Simulation summary

ScSF (Pnma, orthorhombic)
functional: DFT-PBEsol
lowest optical phonon at the zone centre (negative if imaginary): 85.62 cm⁻¹
mean lattice thermal conductivity at 300 K: 5.675 W/(m K)
mean lattice thermal conductivity at 300 K with a single isotope of each element: 5.683 W/(m K)